monoclinic rubidium lithium zinc sulfide RbLiZnS2 (C2/c) / r2SCAN / lattice constant a 7.531 Å / lattice constant b 11.18 Å / lattice constant c 6.327 Å / density 3.301 g/cm³ / mean distance to the nearest neighbour 2.582 Å / β of the conventional cell 123.1 °
hexagonal intermetallic Mg3La3Zn2Al (P-62m) / HSEsol / lowest optical phonon at the zone centre (negative if imaginary) 71.31 cm⁻¹
Ti2Ni2GeSi (Pmc21), (110) surface, 9.7 Å film / HSE06 / calculated band gap 0.00 eV
W(111) contact to BiOCl monolayer / r2SCAN+rVV10 / unrelaxed work of separation 0.865 J/m² / spacing 2.34 Å / work function of the contact 4.26 eV / change of vacuum level on adding the sheet -0.0950 eV
NiRh3Ir12 (P4/mmm) / r2SCAN / states at the Fermi level 0.95 per eV per atom
SmMo2SbO9 (C2/c) / r2SCAN shifted to the HSE06 gap / refractive index at long wavelengths 2.02 / electronic permittivity 4.09 / refractive index at 589 nm 2.08 / birefringence at long wavelengths 0.030 / birefringence at 589 nm 0.035 / Abbe number 24
rhombohedral sodium scandium selenide NaScSe2 (R-3m) / r2SCAN / relative energy of the chalcopyrite form 225 meV per atom
orthorhombic lithium barium neptunium selenide LiBaNpSe3 (Cmcm) / r2SCAN+rVV10 / volume 27.4 Å³ per atom
TaV2Mo2 (R-3m) / r2SCAN / resistivity times mean free path along worst axis 9.74 ×10⁻¹⁶ Ω m²
monoclinic hafnium iodide HfI4 (C2/c), Hf-site Sc (Sc_{Hf}) / HSE06 (remark: further charges may be stable) / transition level above valence band (+1/0) 0.28 eV / transition level below conduction band (+1/0) 2.58 eV / transition level above valence band (0/-1) 0.78 eV / transition level below conduction band (0/-1) 2.08 eV
monoclinic chromium titanium bromide CrTiBr6 (C2/c) / r2SCAN+U+rVV10 / quadrupole coupling size (Ti) 49.7 MHz / highest NQR line (Ti) 10.6 MHz
trigonal Al2Mg2Te2S3 (P-3m1), holes / r2SCAN+SOC / Seebeck coefficient at 900 K (doping 1e+18 per cm³) 564 μV/K / Seebeck coefficient at 900 K (doping 1e+19 per cm³) 367 μV/K / Seebeck coefficient at 900 K (doping 1e+20 per cm³) 182 μV/K / Seebeck coefficient at 900 K (doping 1e+21 per cm³) 68 μV/K
Na2PbMnP2O8 (P-3m1) / HSE06+BSE / binding energy of the lowest direct exciton 0.892 eV / energy of the lowest bright exciton 4.245 eV / refractive index at 589 nm with excitons 1.803
monoclinic europium chloride EuCl4 (C2/m) / r2SCAN+rVV10 / magnetic moment 1.20 μB per atom
Ta3Rh (Pm-3n) / PBEsol / volume 16.7 Å³ per atom
rhombohedral Al2O3(01-12) deposited on trigonal SiO2(01-11) / r2SCAN+rVV10 with HSE06 band edges / valence offset (film less substrate) 0.62 eV / conduction offset (film less substrate) 0.95 eV
orthorhombic Cu2BaSiS4 (I222) / r2SCAN / refractive indices for light polarised (along a) 2.427 / refractive indices for light polarised (along b) 2.306 / refractive indices for light polarised (along c) 2.333
rhombohedral intermetallic Ta2Co3Au2 (R-3m) / r2SCAN / states at the Fermi level 0.47 per eV per atom
rhombohedral sodium copper phosphide Na3Cu3P2 (R-3m) / r2SCAN / electron effective mass 0.29 electron masses
Cu2Al2Te3S (C2) / r2SCAN+rVV10 / formation energy -0.51 eV per atom
FeSi4P4 (P1), holes / r2SCAN+SOC (remark: The undoped crystal's own electrons and holes change the coefficient by 10 μV/K or more up to 10¹⁸ per cm³ at 900 K, and the second set's often at heavier doping and lower temperature too. Those values hang on the gap, and on giving electrons and holes the same relaxation time. r2SCAN usually makes a gap too narrow. HSE06 gives these bands a gap of 1.76 eV) / highest power factor over relaxation time (300 K) 27 ×10¹⁰ W/(m K² s) / highest power factor over relaxation time (600 K) 47 ×10¹⁰ W/(m K² s) / highest power factor over relaxation time (900 K) 56 ×10¹⁰ W/(m K² s)
cubic intermetallic TiTaW2 (F-43m) / PET-OMat-S (machine-learned potential) / shear modulus (Hill average) 36.97 GPa / Young's modulus (Hill average) 104.8 GPa / elastic constant C11 267.6 GPa / elastic constant C12 181.6 GPa / elastic constant C44 33.42 GPa / Poisson's ratio (Hill average) 0.417
Y2NiAg (P4/mmm) / r2SCAN / calculated band gap 0.00 eV
alpha-Al2O3 (R-3c), Ge–Mg defect pair (Ge_{Al}–Mg_{Al}) / HSE06 / metastable transition level above valence band (0/-1) 6.47 eV / metastable transition level below conduction band (0/-1) 1.63 eV / metastable transition level above valence band (-1/-2) 5.70 eV / metastable transition level below conduction band (-1/-2) 2.41 eV
orthorhombic silver telluride Ag2Te (Pmmn) / HSE06 / calculated least direct gap 0.10 eV / calculated band gap with spin-orbit coupling 0.00 eV; vs lab value: Ag2Te (P21/c): band gap = 0.06 eV
rhombohedral thallium dysprosium hafnium sulfide Tl3Dy3HfS8 (R-3m) / r2SCAN+rVV10 / field gradient Vzz (Tl) -8.99 ×10²¹ V/m² / field gradient's asymmetry (Tl) 0.10 / field gradient Vzz (Hf) 0.69 ×10²¹ V/m² / field gradient's asymmetry (Hf) 0.00 / quadrupole coupling size (Hf) 56.5 MHz / highest NQR line (Hf) 12.1 MHz
tetragonal barium rhodium cobalt phosphide BaRhCoP2 (I-4m2), lattice fixed to that of BaRhCoAs2 / r2SCAN / density of states within about 0.2 eV of the Fermi level 0.543 states/eV per atom / spin polarisation near the Fermi level 35.84 % / largest spin moment on one atom 0.945 μB
monoclinic strontium molybdenum oxide SrMoO4 (C2/c) / DD-PBE0 / calculated smallest direct gap 5.340 eV
rhombohedral AgAsF6 (R-3) / r2SCAN / volume 14.0 Å³ per atom
monoclinic strontium phosphide Sr3P14 (P21/c), P-site O (O_{P}), Wyckoff site 4e at 0.25, 0.0, 0.68, growth conditions giving the lowest defect formation energy / r2SCAN with HSE06 band edges / formation energy with Fermi level in mid gap 2.40 eV
orthorhombic intermetallic Rh2InSn2 (Pmmn) / r2SCAN / electrons per atom (filled shells, Sn 5s) 1.3 / band centre from the Fermi level (filled shells, Sn 5s) -7.95 eV / electrons per atom (filled shells, Sn 5p) 2.5 / band centre from the Fermi level (filled shells, Sn 5p) -3.82 eV
rock-salt MgO(100) on top of hexagonal Al5C3N(0001) / r2SCAN+rVV10 / work of separation 1.01 J/m² / shortest distance across 2.02 Å / interface dipole -1.16 eV